compound	symmetry	functional	cell volume V [Å³]	number of formula units Z
Y3CoAg2	P4/mmm	PBEsol	127.3	1